First-principles data

When TiO(IO₃)₂ in Cmc2₁ is calculated with r²SCAN+rVV10, the volume per atom is 14.7 A^3/atom.